Simulation summary

[MACE-MPA-0 (machine-learned potential)] Sn3GeSe4 (P2/c): E_form = -0.37 eV atom⁻¹
[r²SCAN] ruthenium tantalum oxide RuTaO4 (P2/c): E_form = -2.15 eV atom⁻¹
[r²SCAN] Cu3SeS (Ama2): E_form = -0.14 eV atom⁻¹
[LDA] tantalum cobalt silicide Ta2CoSi2 (C2/m): E_form = -0.69 eV atom⁻¹
[r²SCAN+U] neodymium nickel manganese oxide Nd4Ni3MnO12 (P-1): E_form = -2.62 eV atom⁻¹
[PBE+D3] rock salt PbSe: E_form = -0.56 eV atom⁻¹; vs observed: formation enthalpy -25.1 kcal/mol (298 K, hot-zone calorimetry)
[r²SCAN] Cu-Fe-Pb compound CuFePb (P4/nmm): E_form = 0.26 eV atom⁻¹
[LDA] iron nickel telluride Fe2NiTe2 (Ibam), sheet, 1-layer (remark: doubtful: it includes the strain energy of another functional's geometry): E_form = 0.18 eV atom⁻¹
[revPBE] Ruddlesden-Popper ZrBa2S4: E_form = -1.88 eV atom⁻¹
[r²SCAN+D3(BJ)] ReW2SSe5 (Cm): E_form = -0.50 eV atom⁻¹
[r²SCAN] yttrium manganese arsenide Y2Mn12As7 (P-6): E_form = -0.57 eV atom⁻¹
[r²SCAN] magnesium copper aluminum silicide Mg9Cu2Al3Si7 (P-6): E_form = -0.16 eV atom⁻¹
[r²SCAN] titanium chromium silicide TiCrSi (Pnma): E_form = -0.54 eV atom⁻¹
[r²SCAN+rVV10] barium zinc bismuth arsenide Ba2ZnBiAs (Cmc21): E_form = -0.99 eV atom⁻¹
[r²SCAN] BePbSSe (Cm) (remark: doubtful: it includes the strain energy of another functional's geometry): E_form = -0.68 eV atom⁻¹
[BEEF-vdW] HfSe2Br2 (C2/m): E_form = -1.17 eV atom⁻¹
[r²SCAN+rVV10] C20H15OPS2 (P-1): E_form = -0.03 eV atom⁻¹
[r²SCAN] La-Pt-Ag-Al compound LaPtAgAl2 (P4/nmm): E_form = -0.83 eV atom⁻¹
[r²SCAN] Cu2SF (R-3m): E_form = -0.71 eV atom⁻¹
[MACE-MPA-0 (machine-learned potential)] BaBiS3 (P-1): E_form = -0.95 eV atom⁻¹
[r²SCAN+rVV10] strontium indium ruthenium oxide SrInRuO5 (P212121): E_form = -1.96 eV atom⁻¹
[r²SCAN] LaCo2Ga (Pmma): E_form = -0.29 eV atom⁻¹
[r²SCAN] hafnium iron cobalt phosphide Hf4FeCoP2 (Pm): E_form = -0.85 eV atom⁻¹
[PET-OMat (a learned potential that was trained on PBE), at its own relaxed structure and not DFT's] yellow InCl: E_form = -0.84 eV atom⁻¹; vs observed: formation enthalpy -0.9649 eV/atom (cubic, 298 K)
[r²SCAN] RbMgBO3 (P213): E_form = -2.62 eV atom⁻¹
[r²SCAN] strontium iron tantalum oxide Sr2FeTaO6 (P21/c): E_form = -2.94 eV atom⁻¹
[PBEsol] Pb2GeSn (Pmm2): E_form = 0.23 eV atom⁻¹
[LDA] lead tin sulfide Pb3SnS4 (Pm-3m): E_form = -0.73 eV atom⁻¹
[r²SCAN] barium platinum indium germanide Ba2Pt4InGe3 (P-4m2): E_form = -0.79 eV atom⁻¹
[r²SCAN] strontium aluminum tin silicide SrAl2SnSi (P3m1): E_form = -0.31 eV atom⁻¹
[r²SCAN+rVV10] C14H10BrN3O3S (P-1): E_form = -0.08 eV atom⁻¹
[r²SCAN] Li5BrI4 (I4/mmm): E_form = -1.55 eV atom⁻¹